[PBEsol] triclinic NiVO(OH)4·H2O [P1, No. 1]: unit cell volume = 97.86 Å³, number of formula units Z = 1
[r2SCAN] tetragonal BaMg4Si2H2 [P4_2/mnm, No. 136]: unit cell volume (Z = 2) = 341.3 Å³
[PET-OMat-S (machine-learned potential)] tetragonal Au4Bi3Sb [I4/mmm, No. 139]: unit cell volume = 408.9 Å³, number of formula units Z = 2
[r2SCAN] Ti2CoP [Amm2]: unit cell volume = 109.7 Å³, number of atoms in the cell = 8, volume per atom = 13.71 Å³
[HSE06] monoclinic In2AlGa2P4As [Cm, No. 8]: unit cell volume = 456.5 Å³, number of formula units Z = 2
[PET-OMat-S (machine-learned potential)] cadmium tin phosphide chalcopyrite: unit cell volume = 419.4 Å³, number of formula units Z = 4
[optPBE-vdW] tetragonal LaPtBN [P4/nmm, No. 129]: unit cell volume = 118.1 Å³, number of atoms in the cell = 8
[HSE12s] tetragonal Cu3InAl2 [P4/mmm, No. 123]: unit cell volume = 89.57 Å³, number of atoms in the cell = 6
[PBEsol] orthorhombic ordered Hg0.5Zn0.5S0.5Se0.5 [Pmm2, No. 25]: unit cell volume = 94.74 Å³, number of atoms in the cell = 4, volume per atom = 23.68 Å³
[r2SCAN] cubic GeSn [Fm-3m, No. 225]: unit cell volume = 188.8 Å³, number of formula units Z = 4
[r2SCAN+D3(BJ)] monoclinic YHSe2 [P2_1/m, No. 11]: unit cell volume (8 atoms) = 192.1 Å³, volume per atom = 24.01 Å³
[PET-OMAD-S (machine-learned potential)] tetragonal Ir2AlGa [P4/mmm, No. 123]: unit cell volume = 54.18 Å³, number of formula units Z = 1, volume per atom = 13.55 Å³
[PBEsol] BaPt2Cu2 [I4/mmm]: unit cell volume (Z = 2) = 192.5 Å³
[PBEsol] ScTiB2Cl2 [P3m1]: unit cell volume = 87.60 Å³, number of atoms in the cell = 6
[HSE06] Zn2Mo3O8 [P63mc]: unit cell volume = 284.7 Å³, number of atoms in the cell = 26
[LDA] rhombohedral ZnSb2P2I2 [R3m, No. 160]: unit cell volume (hexagonal axes) = 1179 Å³, number of formula units Z = 6, volume per atom = 28.06 Å³
[LDA] TiB [Pnma]: unit cell volume = 81.22 Å³, number of formula units Z = 4
[r2SCAN] W4C3 [I4/mmm]: unit cell volume (14 atoms) = 158.0 Å³
[PBEsol] Pd3Au3InSb [Pm]: unit cell volume (Z = 1) = 136.0 Å³
[r2SCAN] LaMg2GaO5 [Cmcm]: unit cell volume (Z = 4) = 402.1 Å³
[r2SCAN] monoclinic GaHf3N5 [P2_1/m, No. 11]: unit cell volume = 910.1 Å³, number of formula units Z = 8, volume per atom = 12.64 Å³
[r2SCAN] WRu3IrSi5 [P4mm]: unit cell volume (10 atoms) = 128.5 Å³
[r2SCAN+D3(BJ)] trigonal TiNb3SSe7 [P3m1, No. 156]: unit cell volume (Z = 1) = 258.4 Å³
[PBE] hexagonal TaP (tantalum phosphide) [P-62m, No. 189]: unit cell volume (6 atoms) = 108.3 Å³